SiGe (space group P-4m2) | optB88-vdW | computed E_g 0.5 eV [measured: Si0.5Ge0.5 (alloy, amorphous): optical gap 1.43 eV (film, hydrogenated a-Si,Ge:H, about 50 at.% Ge, magnetron sputtered, Tauc plot)]
monoclinic NaCaPS₄ (space group P2₁/m) | DFT-HSE06 | computed E_g 3.5 eV